Nb₃Ga₂ (No. 127) by DFT-r2SCAN -> plasma frequency ωp 3.7 eV, r.m.s. band velocity at the Fermi level 0.49 ×10⁶ m/s, density of states at the Fermi level for both spins 0.37 per eV per atom, λe-ph 0.22, transport electron-phonon coupling constant 0.23, phonon energy at which the cumulative transport electron-phonon coupling reaches half its total 19 meV
Ca₃Ir₄Si₄ (No. 217) by PBEsol + SOC -> plasma frequency ωp 2.0 eV, r.m.s. band velocity at the Fermi level 0.20 ×10⁶ m/s, density of states at the Fermi level for both spins 0.66 per eV per atom, λe-ph 0.58, transport electron-phonon coupling constant 0.64, phonon energy at which the cumulative transport electron-phonon coupling reaches half its total 17 meV
LuCuIn (P-62m) by DFT-r2SCAN -> plasma frequency ωp 4.1 eV, r.m.s. band velocity at the Fermi level 0.65 ×10⁶ m/s, ω_log 10 meV, λ-weighted rms phonon frequency √⟨ω²⟩ 12 meV, product λ⟨ω²⟩ of electron-phonon coupling strength and mean-square phonon energy 39 meV², λ-weighted median phonon energy 11 meV
CaPtSi₃ (No. 107) by DFT-r2SCAN -> plasma frequency ωp 4.8 eV, r.m.s. band velocity at the Fermi level 0.76 ×10⁶ m/s, ω_log 20 meV, λ-weighted rms phonon frequency √⟨ω²⟩ 27 meV, product λ⟨ω²⟩ of electron-phonon coupling strength and mean-square phonon energy 370 meV², λ-weighted median phonon energy 20 meV
TaPt₂ (No. 63) by DFT-r2SCAN -> plasma frequency ωp 4.4 eV, r.m.s. band velocity at the Fermi level 0.58 ×10⁶ m/s, density of states at the Fermi level for both spins 0.35 per eV per atom, λe-ph 0.41, transport electron-phonon coupling constant 0.38, phonon energy at which the cumulative transport electron-phonon coupling reaches half its total 11 meV
Ti₃Ni₄Zn (No. 166) by DFT-r2SCAN -> plasma energy ħω_p along a 3.3 eV, plasma frequency ωp along c 3.0 eV
hexagonal nickel nitride by DFT-r2SCAN -> plasma energy ħω_p along a 2.6 eV, plasma frequency ωp along c 3.8 eV
TiNb₄Mn₅ (No. 123) by DFT-r2SCAN -> plasma energy ħω_p along a 4.9 eV, plasma frequency ωp along c 4.4 eV
LaMg₂AuSn (No. 107) by DFT-r2SCAN -> plasma energy ħω_p along a 3.8 eV, plasma frequency ωp along c 2.7 eV
Zr₂IrSi₂ (No. 127) by DFT-r2SCAN -> plasma energy ħω_p along a 1.7 eV, plasma frequency ωp along c 3.1 eV
Heusler YAu₂In by DFT-r2SCAN -> plasma frequency ωp 6.4 eV, r.m.s. band velocity at the Fermi level 0.92 ×10⁶ m/s, ω_log 5.7 meV, λ-weighted rms phonon frequency √⟨ω²⟩ 8.5 meV, product λ⟨ω²⟩ of electron-phonon coupling strength and mean-square phonon energy 52 meV², λ-weighted median phonon energy 4.9 meV
NdNi₂In (No. 51) by DFT-r2SCAN -> plasma energy ħω_p along a 3.9 eV, plasma frequency along the b axis 4.0 eV, plasma frequency ωp along c 3.3 eV
B2 CaHg by PBEsol + SOC -> plasma frequency ωp 5.6 eV, r.m.s. band velocity at the Fermi level 0.71 ×10⁶ m/s, density of states at the Fermi level for both spins 0.61 per eV per atom, λe-ph 0.40, transport electron-phonon coupling constant 0.49, phonon energy at which the cumulative transport electron-phonon coupling reaches half its total 5.8 meV
MnFeCo₂ (No. 123) by DFT-PBEsol -> ħω_p (majority spin) 4.0 eV, Fermi-level DOS of majority-spin electrons 0.37 per eV per atom, λ (majority spin) 0.15, spin-resolved λtr for the majority channel 0.16, ħω_p (minority spin) 2.1 eV, minority-spin DOS at EF 0.11 per eV per atom
NdSb₂ (neodymium diantimonide) (No. 64) by DFT-r2SCAN -> plasma frequency ωp 3.9 eV, r.m.s. band velocity at the Fermi level 0.79 ×10⁶ m/s, ω_log 9.9 meV, λ-weighted rms phonon frequency √⟨ω²⟩ 11 meV, product λ⟨ω²⟩ of electron-phonon coupling strength and mean-square phonon energy 44 meV², λ-weighted median phonon energy 11 meV
LiNiH₃ (No. 221) by DFT-r2SCAN -> plasma frequency ωp 6.3 eV, r.m.s. band velocity at the Fermi level 0.85 ×10⁶ m/s, ω_log 75 meV, λ-weighted rms phonon frequency √⟨ω²⟩ 110 meV, product λ⟨ω²⟩ of electron-phonon coupling strength and mean-square phonon energy 3500 meV², λ-weighted median phonon energy 88 meV